Computed values

Q: What does DFT (LDA) give for WNiSi4 [#12]?
A: The unit cell volume (Z = 4) is 331.6 Å³.

Q: What does SevenNet-l3i5 (machine-learned potential) give for CoIrSi [P63/mmc]?
A: The unit cell volume is 74.25 Å³ and the number of atoms in the cell is 6.

Task: estimate the CHGNet 0.3.0 (machine-learned potential) result for EuAgAs [#194].
Answer: unit cell volume 143.7 Å³ and number of atoms in the cell 6

Q: What does revPBE+D3(BJ) give for w-boron arsenide?
A: The unit cell volume (4 atoms) is 53.00 Å³.

Task: estimate the SevenNet-l3i5 (machine-learned potential) result for Ag2Sn [C2/c].
Answer: unit cell volume 245.9 Å³ and number of atoms in the cell 12

Q: What does DFT-PBE give for TaVN2 [#123]?
A: The unit cell volume is 39.68 Å³ and the number of formula units Z is 1.

Task: estimate the DFT-r2SCAN result for Rb2SnO3 [Cmcm].
Answer: unit cell volume 459.6 Å³, number of formula units Z 4 and volume per atom 19.15 Å³

Task: estimate the r2SCAN+rVV10 result for Mn3CoSi4 [#146].
Answer: unit cell volume (hexagonal axes, Z = 3) 274.1 Å³ and volume per atom 11.42 Å³

Task: estimate the MACE-MPA-0 (machine-learned potential) result for MgCd3O4 [Amm2].
Answer: unit cell volume 263.7 Å³ and number of formula units Z 2

Task: estimate the PET-MAD-S 1.6 (machine-learned potential) result for Ca2PF [#166].
Answer: unit cell volume (hexagonal axes, 12 atoms) 248.9 Å³ and volume per atom 20.74 Å³

Q: What does DFT-r2SCAN give for A15 niobium-tin [#223]?
A: The unit cell volume is 149.3 Å³ and the number of atoms in the cell is 8.

Task: estimate the DFT-r2SCAN result for Zr6TiV3Ag2 [I4mm] (remark: doubtful).
Answer: unit cell volume (24 atoms) 476.4 Å³

Q: What does rSCAN give for Ta4WC2N3 [#156]?
A: The unit cell volume is 108.4 Å³ and the number of atoms in the cell is 10.

Q: What does r2SCANh give for LiAlAs2 [#29]?
A: The unit cell volume is 310.9 Å³, the number of formula units Z is 4 and the volume per atom is 19.43 Å³.

Task: estimate the DFT-r2SCAN result for SrN2 (strontium diazenide) [#139].
Answer: unit cell volume (Z = 2) 92.52 Å³

Task: estimate the DFT-r2SCAN result for Ti2RhCu2Ge2Si2 [#129].
Answer: unit cell volume 1045 Å³ and number of atoms in the cell 72

Task: estimate the r2SCAN+rVV10 result for CuGaSe2 [P-4m2].
Answer: unit cell volume (4 atoms) 86.00 Å³

Q: What does DFT (LDA) give for Al2AsSb [#156]?
A: The unit cell volume is 204.3 Å³ and the number of formula units Z is 2.

Q: What does vdW-DF-cx give for CuAu-I ordered InGaAs2 [#115]?
A: The unit cell volume is 102.1 Å³, the number of atoms in the cell is 4 and the volume per atom is 25.52 Å³.

Q: What does r2SCAN+rVV10 give for CrVO5 [#62]?
A: The unit cell volume is 344.7 Å³, the number of formula units Z is 4 and the volume per atom is 12.31 Å³.

Q: What does MACE-MPA-0 (machine-learned potential) give for Cu2S [P43212]?
A: The unit cell volume (Z = 4) is 179.6 Å³.

Q: What does MACE-MPA-0 (machine-learned potential) give for Ca4CdCuO6 [#12]?
A: The unit cell volume is 331.6 Å³, the number of formula units Z is 2 and the volume per atom is 13.82 Å³.

Q: What does r2SCAN+rVV10 give for MnV2B4 [#71] (remark: doubtful)?
A: The unit cell volume is 117.2 Å³, the number of atoms in the cell is 14 and the volume per atom is 8.369 Å³.

Q: What does DFT-r2SCAN give for Zn4Ge2O7(O3) [#44]?
A: The unit cell volume is 460.2 Å³ and the number of atoms in the cell is 32.